Computed values

When PtNiGe₂ in Pmc2₁, orthorhombic is calculated with DFT (PBE), the unit-cell volume is 122.3 Å³, the number of atoms in the cell is 8 and the volume per atom is 15.29 Å³.

When Mg5RhAg in P4/mmm is calculated with AM05, the conventional cell volume is 138.0 Å³, the number of atoms in the cell is 7 and the volume per atom is 19.71 Å³.

When GaAlSb₂ in P-4m2, tetragonal is calculated with r2SCAN meta-GGA, the unit cell volume is 116.9 Å³ and the number of formula units Z is 1.

We ran DFT (PBEsol) on alpha-NaAlO₂ and found that its unit cell volume (hexagonal axes, Z = 3) is 113.3 Å³.

When Zr₂CoGa in P2₁/m, monoclinic is calculated with PET-OMat-S (machine-learned potential) (remark: doubtful: it relaxed to a cell whose proportions differ from the given one's by over 8%), the volume of the unit cell is 144.2 Å³ and the number of atoms in the cell is 8.

When Sc₅Cr in Cmmm, orthorhombic is calculated with HSE06 hybrid DFT (remark: not the ground state; doubtful), the cell volume is 282.5 Å³, the number of formula units Z is 2 and the volume per atom is 23.54 Å³.

We ran rMS-RPBEl on orthorhombic PtSi in Pnma, orthorhombic and found that its cell volume V (8 atoms) is 119.4 Å³.

We ran r2SCAN meta-GGA on Zn₂Ga₂S₅ in P1, triclinic and found that its conventional cell volume (18 atoms) is 374.6 Å³.

We ran vdW-DF-cx on SnTiO₂Se in Pmm2, orthorhombic and found that its volume of the conventional unit cell is 86.05 Å³ and its number of formula units Z is 1.

When Y₂Cu₂GeSn in P3m1, trigonal is calculated with DFT (PBEsol), the unit-cell volume (6 atoms) is 117.1 Å³.

When Ba₆In₂O in P2₁/c, monoclinic is calculated with r2SCAN meta-GGA, the volume of the conventional unit cell (18 atoms) is 723.1 Å³ and the volume per atom is 40.17 Å³.

We ran DFT (PBE) on HfO₂ in Pbca, orthorhombic and found that its unit-cell volume (24 atoms) is 316.6 Å³.

We ran CHGNet 0.3.0 (machine-learned potential) on reidite (ZrSiO4) in I41/a and found that its conventional cell volume (Z = 4) is 244.1 Å³.

We ran DFT (PBEsol) on Cr₂Ru₃Sn in P4/mmm, tetragonal and found that its unit-cell volume (6 atoms) is 83.53 Å³.

We ran HSE06 hybrid DFT on VGe₂ in P6₂22, hexagonal and found that its volume of the conventional unit cell (Z = 3) is 127.6 Å³.

We ran DFT-LDA on ordered Sn₀.₁₂₅Si₀.₈₇₅ in I-42m, tetragonal and found that its unit cell volume is 342.9 Å³ and its number of atoms in the cell is 16.

When Rb3NaCr2O8 in P-3m1 is calculated with r2SCAN meta-GGA, the unit-cell volume is 238.1 Å³ and the number of formula units Z is 1.

We ran DFT-LDA on AuAlTe₂ in I-42d, tetragonal and found that its cell volume V (Z = 4) is 458.4 Å³.

We ran DFT-LDA on Cd₂Zn₂TeSe₃ in R3m, rhombohedral and found that its volume of the unit cell (hexagonal axes) is 616.4 Å³ and its number of atoms in the cell is 24.

When CaAg3Ga3 in P21/m is calculated with SevenNet-l3i5 (machine-learned potential), the cell volume is 272.4 Å³ and the number of atoms in the cell is 14.

We ran r2SCAN meta-GGA on NbCo₂Sn in Fm-3m, cubic and found that its cell volume is 233.9 Å³ and its number of formula units Z is 4.

We ran OFR2 on Nb in Fd-3m and found that its conventional cell volume (24 atoms) is 441.5 Å³.

When LaPtBi₂ in P4/nmm, tetragonal is calculated with DFT (PBEsol), the cell volume V is 211.7 Å³ and the number of atoms in the cell is 8.

We ran vdW-DF3-opt2 on Ga₄As₃SCl in Pmn2₁, orthorhombic and found that its unit cell volume is 431.6 Å³ and its number of atoms in the cell is 18.

When CdZn₂Te₃ in P3m1, trigonal is calculated with PET-OMat-S+D3(BJ) (machine-learned potential), the unit cell volume (12 atoms) is 363.4 Å³.

We ran rVV10 on B2 IrAl in Pm-3m and found that its unit-cell volume (2 atoms) is 28.02 Å³.

We ran r2SCAN+rVV10 on Li₇Be₄Mo₉Si₁₄N₃₆ in Cm, monoclinic and found that its unit-cell volume is 1327 Å³ and its number of atoms in the cell is 140.

We ran r2SCAN+rVV10 on ReNi₄ in I4/m, tetragonal and found that its conventional cell volume (10 atoms) is 110.6 Å³ and its volume per atom is 11.06 Å³.

We ran DFT (PBE) on GeHfO₄ in Cmmm, orthorhombic and found that its cell volume (12 atoms) is 135.2 Å³.

When TiZnIn₂ in P4/mmm, tetragonal is calculated with AM05, the volume of the conventional unit cell (4 atoms) is 72.50 Å³.

We ran DFT (PBEsol) on Sc4AlN5 in R-3m and found that its unit-cell volume (hexagonal axes, 30 atoms) is 318.5 Å³.

When MgAl₂Se₄ in I-4, tetragonal is calculated with r2SCAN+D3(BJ), the unit-cell volume (14 atoms) is 350.2 Å³.